Computed values

* Ag$_2$InBS$_4$ (No. 82): r²SCAN unit cell volume (16 atoms) 323.5 Å³
* Ga2Se3S2 (Cm): rev-vdW-DF2 unit cell volume (14 atoms) 328.1 Å³, volume per atom 23.44 Å³
* Ba2Pb2P2O (I4/mmm): GGA-PBEsol unit cell volume 380.3 Å³, number of atoms in the cell 14, volume per atom 27.17 Å³
* SmNiAs (No. 194): GGA-PBE unit cell volume (Z = 2) 115.4 Å³
* RbKC$_2$ (No. 25): GGA-PBEsol unit cell volume 202.7 Å³, number of formula units Z 2, volume per atom 25.34 Å³
* IrSiAsP (P21/c): r²SCAN unit cell volume 267.7 Å³, number of formula units Z 4
* Ga$_3$NAs$_2$ (No. 119): PET-OMat-S (machine-learned potential) unit cell volume 229.6 Å³, number of atoms in the cell 12
* titanium dibromide (No. 225): r²SCAN unit cell volume (12 atoms) 299.1 Å³
* orthorhombic perovskite terbium scandate: AM05 unit cell volume 243.2 Å³, number of formula units Z 4
* BaHfO$_2$S (No. 123): SevenNet-0 (machine-learned potential) unit cell volume 91.04 Å³, number of formula units Z 1
* Ba3HfZr2O9 (P-3m1): MACE-MPA-0 (machine-learned potential) unit cell volume 228.5 Å³, number of formula units Z 1
* MgHgSeTe (No. 160): GGA-PBEsol unit cell volume (hexagonal axes, 12 atoms) 365.7 Å³
* ScZrPt$_2$ (No. 38): r²SCAN unit cell volume 150.7 Å³, number of atoms in the cell 8
* rhombohedral CsGeBr3 (R3m): r²SCAN+D4 unit cell volume (hexagonal axes) 538.2 Å³, number of atoms in the cell 15
* FeCoPd$_3$ (No. 160): SevenNet-l3i5 (machine-learned potential) unit cell volume (hexagonal axes, Z = 3) 212.4 Å³
* CaMg$_{15}$Ge$_{16}$AsN$_{31}$ (No. 1): r²SCAN unit cell volume (Z = 1) 778.9 Å³
* SrCe$_2$N$_3$ (No. 194): r²SCAN unit cell volume (Z = 2) 204.0 Å³, volume per atom 17.00 Å³
* La$_2$RuGe (No. 38): HISS unit cell volume 204.1 Å³, number of atoms in the cell 8, volume per atom 25.51 Å³
* CaPd$_6$Bi (No. 51): r²SCAN unit cell volume (Z = 2) 274.1 Å³
* tetragonal lanthanum oxyfluoride: r²SCAN unit cell volume 95.40 Å³, number of atoms in the cell 6
* hafnium disulfide (No. 186): r²SCAN+D4 unit cell volume (6 atoms) 138.3 Å³
* TiNbAgAl$_5$ (No. 123): PET-OMat-S (machine-learned potential) unit cell volume (Z = 1) 131.8 Å³
* CrAuTe$_4$ (No. 10): optPBE-vdW (remark: not the ground state) unit cell volume (6 atoms) 172.1 Å³
* rubidium hexaiodostannate (No. 225): r²SCAN+rVV10 unit cell volume 1524 Å³, number of atoms in the cell 36
* Na2ThBr4Cl2 (P42/mnm): r²SCAN unit cell volume (Z = 2) 589.5 Å³, volume per atom 32.75 Å³
* rocksalt magnesium oxide: r²SCAN+D3(BJ) unit cell volume 72.75 Å³, number of atoms in the cell 8
* RuIrO4 (Cmmm): GGA-PBEsol unit cell volume 125.4 Å³, number of atoms in the cell 12
* carbon diselenide (No. 166): rVV10 unit cell volume (hexagonal axes) 260.0 Å³, number of atoms in the cell 9, volume per atom 28.89 Å³
* Co3Cr2F15 (Pnma): r²SCAN+U unit cell volume 971.2 Å³, number of formula units Z 4
* HfMo2CN2 (I4mm): GGA-PBEsol unit cell volume (12 atoms) 129.1 Å³
* Sr$_5$Sn$_2$As$_6$ (No. 55): r²SCAN unit cell volume 760.2 Å³, number of formula units Z 2, volume per atom 29.24 Å³
* Ca$_3$Ni$_{11}$B$_4$ (No. 191): r²SCAN unit cell volume (18 atoms) 212.2 Å³